We ran PBEsol on MgCd2ZnO4 (Pmm2) and found that its wavenumber of the lowest-lying optical phonon at the Brillouin zone centre (negative if imaginary) is 57.39 cm⁻¹, its Tr(κ_L)/3 at 300 K is 14.74 W m-1 K-1 and its average κ_L at 300 K (isotopically pure) is 15.47 W m-1 K-1. We ran r²SCAN on orthorhombic YIn2AlN4 (#65) and found that its wavenumber of the lowest-lying optical phonon at the Brillouin zone centre (negative if imaginary) is 66.83 cm⁻¹.